Calculated properties

r²SCAN+rVV10 predicts that Ta<sub>3</sub>Se<sub>2</sub> (Aem2) has a nearest neighbours (Ta–Se) of 2.54 Å and a nearest neighbours (Ta–Ta) of 2.81 Å.
DFT (r2SCAN) gives AuRhLa (P2<sub>1</sub>/c) a nearest neighbours (La–Rh) of 2.64 Å and a nearest neighbours (Rh–Au) of 2.76 Å.
DFT (r2SCAN) predicts that Ga<sub>3</sub>Ag<sub>5</sub>Sr<sub>2</sub> (P-4m2) has a nearest neighbours (Ag–Ga) of 2.58 Å, a nearest neighbours (Ga–Ga) of 2.64 Å, a nearest neighbours (Ag–Ag) of 2.78 Å and a nearest neighbours (Sr–Ag) of 3.35 Å.
r²SCAN+rVV10 predicts that Os<sub>2</sub>OF<sub>8</sub> (C2/m) has a nearest neighbours (Os–O) of 1.80 Å and a nearest neighbours (Os–F) of 1.83 Å.
DFT (r2SCAN) gives ordered Mg<sub>0.5</sub>Zn<sub>0.5</sub>Ag (Fm-3m) a nearest neighbours (Ag–Zn) of 2.78 Å and a nearest neighbours (Mg–Ag) of 2.78 Å.
DFT (r2SCAN) gives Rh<sub>3</sub>NiGe (Cmcm) a nearest neighbours (Ni–Rh) of 2.53 Å and a nearest neighbours (Rh–Ge) of 2.53 Å.
DFT (r2SCAN) predicts that AlNi<sub>8</sub>Gd<sub>3</sub> (P6<sub>3</sub>/mmc) has a nearest neighbours (Ni–Ni) of 2.44 Å, a nearest neighbours (Ni–Al) of 2.51 Å and a nearest neighbours (Gd–Ni) of 2.83 Å.
r²SCAN+rVV10 gives Tl<sub>2</sub>CsBr<sub>2</sub>Cl (I4/mmm) a nearest neighbours (Tl–Br) of 3.22 Å, a nearest neighbours (Tl–Cl) of 3.31 Å and a nearest neighbours (Cs–Cl) of 3.35 Å.
DFT (r2SCAN) gives MgCaGeO<sub>4</sub> (Pnma) a nearest neighbours (Ge–O) of 1.74 Å, a nearest neighbours (Mg–O) of 2.11 Å and a nearest neighbours (Ca–O) of 2.29 Å.
DFT (r2SCAN) predicts that AlCo<sub>4</sub>La (Cmmm) has a nearest neighbours (Co–Co) of 2.42 Å, a nearest neighbours (Co–Al) of 2.63 Å and a nearest neighbours (La–Co) of 2.83 Å.
r²SCAN+rVV10 predicts that C20H26N4O6S2 (P-1) has a nearest neighbours (H–O) of 1.00 Å, a nearest neighbours (H–N) of 1.03 Å, a nearest neighbours (C–H) of 1.08 Å, a nearest neighbours (C–O) of 1.25 Å, a nearest neighbours (C–N) of 1.29 Å and a nearest neighbours (C–C) of 1.38 Å.
r²SCAN+rVV10 predicts that PtCuCl<sub>4</sub> (C2/c) has a nearest neighbours (Cu–Cl) of 2.26 Å and a nearest neighbours (Pt–Cl) of 2.29 Å.
DFT (r2SCAN) gives ZrPtZn2 (F-43m) a nearest neighbours (Pt–Zn) of 2.76 Å, a nearest neighbours (Zr–Pt) of 2.76 Å and a nearest neighbours (Zr–Zn) of 2.76 Å.
DFT (r2SCAN) gives PtLaGe<sub>2</sub> (Cmcm) a nearest neighbours (Pt–Ge) of 2.47 Å and a nearest neighbours (La–Ge) of 3.30 Å.
DFT (r2SCAN) gives Ni2Pt6Al (P42/mnm) a nearest neighbours (Pt–Al) of 2.57 Å and a nearest neighbours (Ni–Pt) of 2.63 Å.
r²SCAN+rVV10 predicts that AcK<sub>3</sub>As<sub>2</sub>S<sub>8</sub> (C2/c) has a nearest neighbours (As–S) of 2.13 Å, a nearest neighbours (Ac–S) of 3.00 Å and a nearest neighbours (K–S) of 3.14 Å.